Crystal & Space group & Case & experiment & Method & Remark & Result \\
\hline
trigonal Sr$_{3}$Ti$_{2}$TaO$_{9}$ & P-3m1 & - & - & HSE06 & - & highest Ti on-site moment magnitude within atom-centered spheres 0.26 Bohr magnetons \\
NbFeIr & Imma & - & - & r2SCAN & - & bulk modulus K 238 GPa \\
hexagonal pentatitanium trisilicide (0001) surface & - & - & Ti5Si3 (P63/mcm): work function 3.71 eV & r2SCAN & - & electron work function 3.18 eV \\
rhombohedral ordered Mg$_{0.25}$Cd$_{0.25}$Zn$_{0.5}$Te & R3m & V$_{Mg}^{0}$, 32-atom simulation cell & - & HISS & doubtful: the moment doesn't fit the electron count, so bands are partly filled on this k-mesh & calculated maximum gap around the Fermi energy 1.777 eV; calculated gap between the highest occupied and lowest unoccupied levels 0.000 eV; net magnetic moment of the simulation cell (spin only) 1.5 Bohr magnetons; largest local magnetic moment (spin contribution) 0.250 Bohr magnetons \\
tetragonal Ba$_{2}$ScMoO$_{6}$ & I4/mmm & - & - & r²SCAN+U & - & first-order pressure coefficient of the electronic gap -12.1 meV/GPa; calculated volumetric deformation potential of the energy gap 1.92 eV; calculated change in the smallest direct energy gap per unit volumetric strain 1.96 eV; logarithmic volume derivative of the magnetic moment 0.42; bulk modulus under hydrostatic loading 159 GPa \\
type-II clathrate germanium (100) surface & Fd-3m & outermost layer 2 Ge, subsurface 4 Ge & Ge (diamond, Fd-3m): work function 4.8 eV & r2SCAN & - & electron work function 5.05 eV \\
orthorhombic Pd$_{4}$Cu$_{5}$ & Immm & - & - & r2SCAN & - & unscreened Drude plasma frequency ħω_p 6.11 eV; minimum unscreened plasma energy over polarizations 5.81 eV; −Re(ε)/Im(ε) at a wavelength of 633 nm 0.60; solar absorptance α$_{s}$ (opaque) 32 %; visible light transmission (VLT) through a 10 nm film 29 %; width of the hyperbolic region 0.00 eV \\
NiSi–Si(001) interface, with interfacial B & - & - & - & r2SCAN & - & interfacial energy 1.37 J m-2 \\
tetragonal CsK$_{4}$CuO$_{2}$Se & P4/mmm & - & - & PBEsol+D3 & - & E$_{f}$ -1.11 eV/atom \\
tetragonal Ga$_{4}$SnSb$_{2}$Se (001) surface & I-42m & outermost layer a half layer of Sb, subsurface 2 Ga & - & r²SCAN+rVV10 & - & mean of the two principal surface stresses (tension positive) 0.8 N/m \\
double perovskite Ba$_{2}$ScSbO$_{6}$ & - & - & - & r2SCAN & - & average longitudinal optical (LO) phonon energy 66 meV \\
orthorhombic SrGeO$_{2}$S & Cmcm & - & - & r2SCAN & - & formation energy relative to the convex hull 82 meV atom⁻¹; E$_{coh}$ per atom 4.90 eV/atom; density 4.16 g/cc \\